Simulation summary

Q: What does GGA-PBEsol give for Co2LaAs2 in I4/mmm?
A: The volume of the unit cell is 166.2 Å³, the number of formula units Z is 2 and the volume per atom is 16.62 Å³.

Task: estimate the GGA-PBE result for TaAlScKO6 in P4mm.
Answer: cell volume (Z = 1) 118.2 Å³

Q: What does r2SCAN+rVV10 give for ScZnKCl6 in P-31c?
A: The unit-cell volume (18 atoms) is 479.9 Å³.

Q: What does r²SCAN give for Ga3Rh4Y in R-3m?
A: The volume of the unit cell (hexagonal axes, 24 atoms) is 362.2 Å³ and the volume per atom is 15.09 Å³.

Q: What does r2SCAN+rVV10 give for SrGe2I6 in C2/m?
A: The unit cell volume is 706.1 Å³ and the number of atoms in the cell is 18.

Q: What does r2SCAN+rVV10 give for Mg4Y4ON2Se5BrF in P-1?
A: The cell volume is 687.6 Å³ and the number of formula units Z is 2.

Task: estimate the r2SCAN+rVV10 result for LiCs2SbBr6 in Fm-3m.
Answer: cell volume 1328 Å³ and number of formula units Z 4

Q: What does r2SCAN+rVV10 give for Ba3ZrP3 in Cmce?
A: The cell volume is 1796 Å³ and the number of atoms in the cell is 56.

Task: estimate the SevenNet-l3i5 (machine-learned potential) result for SbAlP2 in P-4m2.
Answer: volume of the unit cell 100.4 Å³, number of formula units Z 1 and volume per atom 25.10 Å³

Q: What does GGA-PBEsol give for BeMg2Hg2Se3Te2 in Cm?
A: The cell volume is 548.0 Å³ and the number of atoms in the cell is 20.

Q: What does r2SCAN+U+rVV10 give for Mn2GeSi4O12 in P-1?
A: The volume of the conventional unit cell (19 atoms) is 228.6 Å³ and the volume per atom is 12.03 Å³.

Task: estimate the GGA-PBEsol result for BiKSSe in R3m.
Answer: conventional cell volume (hexagonal axes, Z = 3) 337.3 Å³ and volume per atom 28.11 Å³

Task: estimate the r2SCAN+D3(BJ) result for ZnSiS3 in R-3.
Answer: unit cell volume (hexagonal axes, 30 atoms) 531.0 Å³

Q: What does r2SCAN+rVV10 give for AlKSi in P4/nmm?
A: The volume of the unit cell (6 atoms) is 146.7 Å³ and the volume per atom is 24.45 Å³.

Task: estimate the AM05 result for TlNiSc2 in P4/mmm.
Answer: unit cell volume 75.25 Å³ and number of atoms in the cell 4

Task: estimate the DFT-LDA result for ZnMgPb2S4 in Pmm2.
Answer: cell volume V 164.8 Å³ and number of formula units Z 1

Q: What does DFT-LDA give for TiAl3 (titanium trialuminide) in Cmmm?
A: The conventional cell volume (8 atoms) is 122.7 Å³ and the volume per atom is 15.33 Å³.

Task: estimate the r²SCAN result for Mg2Sc3SbO9 in P3.
Answer: unit-cell volume 337.8 Å³ and number of atoms in the cell 30

Q: What does r2SCAN+U give for Fe2MnO2F4 in Pbcn?
A: The unit-cell volume (Z = 4) is 409.7 Å³.

Task: estimate the mBEEF result for SnCuPtSc in F-43m.
Answer: volume of the unit cell (16 atoms) 267.4 Å³

Q: What does N12-SX give for HgPbS2 in P-4m2?
A: The volume of the conventional unit cell is 122.1 Å³ and the number of formula units Z is 1.

Q: What does GGA-PBEsol give for Mn2CoGa in F-43m (remark: doubtful)?
A: The unit-cell volume (Z = 4) is 181.7 Å³.

Q: What does CHGNet 0.3.0+D3(BJ) (machine-learned potential) give for C5H11NO5 in Cc?
A: The cell volume is 697.8 Å³, the number of formula units Z is 4 and the volume per atom is 7.930 Å³.

Q: What does r²SCAN give for YCu6Au6 in Immm?
A: The unit cell volume (Z = 2) is 405.3 Å³ and the volume per atom is 15.59 Å³.